First-principles data

| compound | system | method | mean O 1s core-electron binding energy (CEBE) neglecting final-state effects [eV] | initial-state ΔE$_B$ of O 1s (max − min over sites) [eV] |
|---|---|---|---|---|
| hexagonal perovskite barium nickelate | element: O | r²SCAN, initial state alone | 527.48 | 0.00 |